Computed values

Formula	Symmetry	Method	Remark	Result	lab value
tetragonal Au1 Pt1 Sr4	No. 123	r2SCAN	-	energy above the convex hull 39 meV atom⁻¹; cohesion energy 3.33 eV/atom; Fermi-level density of states 0.62 per eV per atom; unrenormalized Sommerfeld coefficient γ0 8.82 mJ/(mol K²); crystallographic density Dx 5.87 g/cm^3; E_form (SOC) -0.610 eV/atom	-
tetragonal Ba1 Mg2 Tl2	No. 139	r2SCAN	-	energy above the convex hull 0.0 meV atom⁻¹; cohesion energy 2.28 eV/atom; Fermi-level density of states 0.45 per eV per atom; unrenormalized Sommerfeld coefficient γ0 5.30 mJ/(mol K²); crystallographic density Dx 6.54 g/cm^3; E_form (SOC) -0.406 eV/atom	-
PtNb4S8	P63/mmc	r2SCAN	-	energy above the convex hull 33 meV atom⁻¹; cohesion energy 5.38 eV/atom; Fermi-level density of states 0.44 per eV per atom; unrenormalized Sommerfeld coefficient γ0 13.4 mJ/(mol K²); crystallographic density Dx 5.77 g/cm^3; E_form (SOC) -1.141 eV/atom	-
monoclinic Li3 Pa1 Te6 Ti2	No. 12	r2SCAN+rVV10	-	energy above the convex hull 18 meV atom⁻¹; cohesion energy 4.06 eV/atom; Fermi-level density of states 0.07 per eV per atom; unrenormalized Sommerfeld coefficient γ0 1.8 mJ/(mol K²); crystallographic density Dx 6.07 g/cm^3; E_form (SOC) -1.008 eV/atom	-
TaV3Mn4	Pmmm	r2SCAN	-	energy above the convex hull 57 meV atom⁻¹; cohesion energy 4.50 eV/atom; Fermi-level density of states 0.58 per eV per atom; unrenormalized Sommerfeld coefficient γ0 10.88 mJ/(mol K²); crystallographic density Dx 8.45 g/cm^3; E_form (SOC) -0.147 eV/atom	-
orthorhombic C2 Re1 Tm2	No. 62	r2SCAN	4f levels left out	energy above the convex hull 0.0 meV atom⁻¹; Fermi-level density of states 0.35 per eV per atom; unrenormalized Sommerfeld coefficient γ0 4.10 mJ/(mol K²); crystallographic density Dx 11.55 g/cm^3; E_form (SOC) -0.605 eV/atom	-
Li2Ba2RuO6	C2/m	r2SCAN	-	energy above the convex hull 39 meV atom⁻¹; cohesion energy 4.89 eV/atom; Fermi-level density of states 0.37 per eV per atom; unrenormalized Sommerfeld coefficient γ0 9.7 mJ/(mol K²); crystallographic density Dx 5.76 g/cm^3	-
cubic Ca1 Cu6 O8	No. 225	r2SCAN	-	energy above the convex hull 78 meV atom⁻¹; cohesion energy 4.25 eV/atom; Fermi-level density of states 0.16 per eV per atom; unrenormalized Sommerfeld coefficient γ0 5.9 mJ/(mol K²); crystallographic density Dx 4.75 g/cm^3	-
tetragonal Al2 Cu2 Ni2 Ti1 Zr1	No. 115	r2SCAN	-	energy above the convex hull 20 meV atom⁻¹; cohesion energy 4.83 eV/atom; Fermi-level density of states 0.45 per eV per atom; unrenormalized Sommerfeld coefficient γ0 8.40 mJ/(mol K²); crystallographic density Dx 6.63 g/cm^3	-
HfVGa	Imma	r2SCAN	-	energy above the convex hull 39 meV atom⁻¹; cohesion energy 5.03 eV/atom; Fermi-level density of states 0.58 per eV per atom; unrenormalized Sommerfeld coefficient γ0 4.11 mJ/(mol K²); crystallographic density Dx 9.81 g/cm^3; E_form (SOC) -0.404 eV/atom	-
trigonal S3 Ti2	No. 163	r2SCAN	-	energy above the convex hull 18 meV atom⁻¹; cohesion energy 5.27 eV/atom; Fermi-level density of states 0.60 per eV per atom; unrenormalized Sommerfeld coefficient γ0 7.05 mJ/(mol K²); crystallographic density Dx 3.60 g/cm^3	S3 Ti2 (phase not stated): density 3.584 g/cm³
hexagonal As1 C2 Ge1 Ta4	No. 187	r2SCAN	-	energy above the convex hull 5 meV atom⁻¹; cohesion energy 7.33 eV/atom; Fermi-level density of states 0.23 per eV per atom; unrenormalized Sommerfeld coefficient γ0 4.32 mJ/(mol K²); crystallographic density Dx 13.12 g/cm^3; E_form (SOC) -0.599 eV/atom	-
hexagonal Al1 Cu1 Hf1	No. 189	r2SCAN	-	energy above the convex hull 0.0 meV atom⁻¹; cohesion energy 5.06 eV/atom; Fermi-level density of states 0.28 per eV per atom; unrenormalized Sommerfeld coefficient γ0 1.98 mJ/(mol K²); crystallographic density Dx 9.28 g/cm^3; E_form (SOC) -0.442 eV/atom	-
MgZrSb	P4/nmm	r2SCAN	-	energy above the convex hull 0.0 meV atom⁻¹; cohesion energy 3.95 eV/atom; Fermi-level density of states 0.24 per eV per atom; unrenormalized Sommerfeld coefficient γ0 1.68 mJ/(mol K²); crystallographic density Dx 5.64 g/cm^3; E_form (SOC) -0.638 eV/atom	-
orthorhombic Au3 In2 Sr2	No. 63	r2SCAN	-	energy above the convex hull 3 meV atom⁻¹; cohesion energy 3.38 eV/atom; Fermi-level density of states 0.41 per eV per atom; unrenormalized Sommerfeld coefficient γ0 6.72 mJ/(mol K²); crystallographic density Dx 9.15 g/cm^3; E_form (SOC) -0.724 eV/atom	-
orthorhombic Ga7 Mn5 Zr1	No. 44	r2SCAN	-	energy above the convex hull 87 meV atom⁻¹; cohesion energy 3.45 eV/atom; Fermi-level density of states 0.43 per eV per atom; unrenormalized Sommerfeld coefficient γ0 13.3 mJ/(mol K²); crystallographic density Dx 7.26 g/cm^3	-